DFT results

Compound; Space group; Method; Result
Lu4(Te4O10)(SO4)4; #2; r²SCAN; "elastic tensor component C44 17.8 GPa; elastic tensor component C55 24.7 GPa; elastic tensor component C66 39.1 GPa; elastic tensor component C14 -4.2 GPa; elastic tensor component C15 -1.5 GPa; elastic tensor component C16 14.1 GPa"
La2ScGaO6; P21/c; r²SCAN; "elastic tensor component C11 309 GPa; elastic tensor component C12 124 GPa; elastic tensor component C13 132 GPa; elastic tensor component C22 254 GPa; elastic tensor component C23 113 GPa; elastic tensor component C33 275 GPa"
NH4LiPO3F; #14; r2SCAN+rVV10; "elastic tensor component C11 91.2 GPa; elastic tensor component C12 38.3 GPa; elastic tensor component C13 36.9 GPa; elastic tensor component C22 71.1 GPa; elastic tensor component C23 30.7 GPa; elastic tensor component C33 60.4 GPa"
MnNiCuAl; F-43m; r²SCAN; "elastic tensor component C11 177 GPa; elastic tensor component C12 133 GPa; elastic tensor component C44 118 GPa"
potassium lead chloride (K3Pb2Cl8); #2; r2SCAN+rVV10; "elastic tensor component C11 24.3 GPa; elastic tensor component C12 6.8 GPa; elastic tensor component C13 5.7 GPa; elastic tensor component C22 20.4 GPa; elastic tensor component C23 4.6 GPa; elastic tensor component C33 8.5 GPa"
Ba5OS4; #79; r2SCAN+rVV10 and r2SCAN; elastic tensor component C16 -9.4 GPa
Ca2GeN2; #64; r²SCAN; "elastic tensor component C11 154 GPa; elastic tensor component C12 49.3 GPa; elastic tensor component C13 45.5 GPa; elastic tensor component C22 179 GPa; elastic tensor component C23 44.6 GPa; elastic tensor component C33 155 GPa"
SrAl2O(BO3)2; #155; r²SCAN; "elastic tensor component C11 189 GPa; elastic tensor component C12 61.7 GPa; elastic tensor component C13 67.2 GPa; elastic tensor component C33 151 GPa; elastic tensor component C44 11.3 GPa; elastic tensor component C14 7.4 GPa"
intermetallic MoPd2Zn; #123; r²SCAN; "elastic tensor component C11 358 GPa; elastic tensor component C12 84.6 GPa; elastic tensor component C13 152 GPa; elastic tensor component C33 279 GPa; elastic tensor component C44 117 GPa; elastic tensor component C66 59.1 GPa"
Zn3(HPO4)(SeO3)2·H2O; P-1; r²SCAN; "elastic tensor component C24 -9.3 GPa; elastic tensor component C25 -2.4 GPa; elastic tensor component C26 0.4 GPa; elastic tensor component C34 -2.6 GPa; elastic tensor component C35 -7.2 GPa; elastic tensor component C36 -2.5 GPa"
MgMn2(PO4)2F2; #2; r2SCAN+U; "elastic tensor component C11 212 GPa; elastic tensor component C12 44.9 GPa; elastic tensor component C13 59.0 GPa; elastic tensor component C22 242 GPa; elastic tensor component C23 57.1 GPa; elastic tensor component C33 122 GPa"
nickel tin arsenide (Ni2SnAs); #59; r²SCAN; "elastic tensor component C11 196 GPa; elastic tensor component C12 116 GPa; elastic tensor component C13 110 GPa; elastic tensor component C22 181 GPa; elastic tensor component C23 111 GPa; elastic tensor component C33 190 GPa"
C6H12MnN8O2; C2/c; r2SCAN+rVV10; elastic tensor component C46 -0.8 GPa
thallium niobium sulfide (Tl3NbS4); #217; r2SCAN+rVV10; "elastic tensor component C11 58.1 GPa; elastic tensor component C12 12.6 GPa; elastic tensor component C44 2.1 GPa"
Zr3Ru2; P4/mmm; r²SCAN; "elastic tensor component C11 313 GPa; elastic tensor component C12 90.1 GPa; elastic tensor component C13 93.7 GPa; elastic tensor component C33 244 GPa; elastic tensor component C44 66.8 GPa; elastic tensor component C66 57.2 GPa"
Sc2Mg3Co2; Cmmm; r²SCAN; "elastic tensor component C44 46.3 GPa; elastic tensor component C55 54.3 GPa; elastic tensor component C66 58.3 GPa"
strontium iron gallium oxide (Sr3Fe2GaO9); #164; r2SCAN+U; "elastic tensor component C11 280 GPa; elastic tensor component C12 92.2 GPa; elastic tensor component C13 85.4 GPa; elastic tensor component C33 291 GPa; elastic tensor component C44 90.6 GPa; elastic tensor component C14 10.8 GPa"
strontium bismuth copper selenide (SrBiCuSe3); #11; r2SCAN+rVV10; "elastic tensor component C44 19.0 GPa; elastic tensor component C55 20.9 GPa; elastic tensor component C66 41.9 GPa; elastic tensor component C15 -2.7 GPa; elastic tensor component C25 -1.9 GPa; elastic tensor component C35 -0.2 GPa"
Y5Sb4Te; #71; r2SCAN+rVV10; "elastic tensor component C44 28.6 GPa; elastic tensor component C55 71.5 GPa; elastic tensor component C66 28.8 GPa"
intermetallic Fe2Pd3Ag; #123; r²SCAN; "elastic tensor component C11 220 GPa; elastic tensor component C12 105 GPa; elastic tensor component C13 142 GPa; elastic tensor component C33 208 GPa; elastic tensor component C44 69.4 GPa; elastic tensor component C66 30.2 GPa"
SrC2-II; C2/c; r²SCAN; "elastic tensor component C44 43.0 GPa; elastic tensor component C55 12.7 GPa; elastic tensor component C66 17.0 GPa; elastic tensor component C15 -1.1 GPa; elastic tensor component C25 11.0 GPa; elastic tensor component C35 7.4 GPa"
Rh4Ir2Pt3; C2/m; r²SCAN; "elastic tensor component C11 455 GPa; elastic tensor component C12 220 GPa; elastic tensor component C13 214 GPa; elastic tensor component C22 457 GPa; elastic tensor component C23 224 GPa; elastic tensor component C33 453 GPa"
C14H18Cl2N6O6Pd; P-1; r2SCAN+rVV10; "elastic tensor component C45 -2.2 GPa; elastic tensor component C46 -0.3 GPa; elastic tensor component C56 2.0 GPa"
intermetallic Ti5VMn6; #71; r²SCAN; "elastic tensor component C11 146 GPa; elastic tensor component C12 22.7 GPa; elastic tensor component C13 40.6 GPa; elastic tensor component C22 148 GPa; elastic tensor component C23 15.9 GPa; elastic tensor component C33 152 GPa"